Simulation summary

formula  theory  remark  result
Bi2OS2(001) [P4/nmm] on a PbSe(100) [Fm-3m] substrate  r²SCAN+rVV10  -  work of separation 0.394 J/m²; shortest distance across 3.26 Å; interface dipole 0.125 eV
I4/mmm Ba3In2O6(001) on Pbca PdSe2(001)  r²SCAN+rVV10  -  work of separation 0.464 J/m²; shortest distance across 2.71 Å; interface dipole -0.967 eV
HfS3(001) [P21/m] on a Cu2ZnSiTe4(001) [I-42m] substrate  r²SCAN+rVV10  -  work of separation 0.34 J/m²; shortest distance across 2.28 Å; interface dipole 0.24 eV
Sr3As4(010) [Fdd2] on a V2O5(001) [P21/m] substrate  r²SCAN+rVV10  -  work of separation 1.74 J/m²; shortest distance across 1.85 Å; interface dipole -3.95 eV
LaInO3(001) [Pnma] on a Ge(110) [Fd-3m] substrate, lattice match 2  r²SCAN+rVV10  -  work of separation 1.41 J/m²; shortest distance across 1.84 Å; interface dipole -0.849 eV
SrCaGe(100) [Pnma] on a Ba5Ta4O15(0001) [P-3m1] substrate  r²SCAN+rVV10  -  work of separation 1.11 J/m²; shortest distance across 2.39 Å; interface dipole 0.644 eV
Au(001) on ZnF2(110) (rutile structure)  r²SCAN+rVV10  this method failed a lab check: a work of adhesion's change between two substrates  work of separation 0.55 J/m²; work of adhesion (at most twice the metal's surface energy) 0.55 J/m²; contact angle 127 degrees
GdNbO4(010) [C2/c] on a Ta2O5(111) [C2/c] substrate  r²SCAN+rVV10  -  work of separation 1.28 J/m²; shortest distance across 2.05 Å; interface dipole -0.07 eV
Pnnm Pd2B(010) on Immm CsO(011)  r²SCAN+rVV10  this method failed a lab check: work of separation  work of separation 0.68 J/m²
Ta4AlC3(0001) [P63/mmc] on a Mg2Ge(111) [Fm-3m] substrate  r²SCAN+rVV10  this method failed a lab check: work of separation  work of separation 1.92 J/m²
ThTe(110) [Pm-3m] on a CsPbBr3(010) [Pnma] substrate  r²SCAN+rVV10  this method failed a lab check: work of separation  work of separation 1.00 J/m²
Zr(0001) on BaO-ended BaSnO3(001) (cubic perovskite structure)  r²SCAN+rVV10  this method failed its lab check  work of separation 1.47 J/m²; work of adhesion (at most twice the metal's surface energy) 1.47 J/m²; contact angle 104 degrees
NbC(100) [Fm-3m] on a HfN(100) [Fm-3m] substrate  r²SCAN+rVV10  -  work of separation 3.90 J/m²; shortest distance across 2.20 Å; contact potential 1.55 eV
Sb2Te(0001) [P-3m1] on a Pd(111) [Fm-3m] substrate  r²SCAN+rVV10  -  work of separation 2.21 J/m²; shortest distance across 2.48 Å; contact potential -1.26 eV
Ru(10-11) [P63/mmc] on a Ca3BiN(110) [Pm-3m] substrate  r²SCAN+rVV10  this method failed a lab check: work of separation  work of separation 1.52 J/m²
I4/mcm Mo5Si3(110) on P63/mmc AgCoO2(0001)  r²SCAN+rVV10  this method failed a lab check: work of separation  work of separation 2.56 J/m²
Fe(110) on a Mo-terminated tungsten carbide-structured MoC(0001) substrate  r²SCAN+rVV10  -  work of separation 4.54 J/m²; work of adhesion (at most twice the metal's surface energy) 4.54 J/m²; contact angle 53 degrees; spacing 2.18 Å
PdCoO2(0001) [R-3m] on a Ru(0001) [P63/mmc] substrate, lattice match 2  r²SCAN+rVV10  -  work of separation 5.54 J/m²; shortest distance across 2.71 Å; contact potential -0.290 eV
Ba2TiO4(10-1) [P21/c] on a LaAlO3(110) [Pm-3m] substrate  r²SCAN+rVV10  -  work of separation 1.74 J/m²; shortest distance across 1.81 Å; interface dipole -2.09 eV
Si2CN4(100) [Aea2] on a MnF2(110) [P42/mnm] substrate  r²SCAN+rVV10  -  work of separation 0.83 J/m²; shortest distance across 1.64 Å; interface dipole -0.88 eV
BeSe(110) [F-43m] on a ZnRh2O4(110) [Fd-3m] substrate  r²SCAN+rVV10  -  work of separation 1.98 J/m²; shortest distance across 1.50 Å; interface dipole 0.0490 eV
ZnGeN2(010) [Pna21] on a Sr2Si(001) [Pnma] substrate  r²SCAN+rVV10  -  work of separation 1.93 J/m²; shortest distance across 1.77 Å; interface dipole 2.28 eV
InAs(110) [F-43m] on a GeO2(110) [P42/mnm] substrate  r²SCAN+rVV10  -  work of separation 1.12 J/m²; shortest distance across 2.17 Å; interface dipole -1.44 eV
SiC(110) [F-43m] on a BP(110) [F-43m] substrate  r²SCAN+rVV10  -  work of separation 4.86 J/m²; shortest distance across 1.68 Å; interface dipole -0.72 eV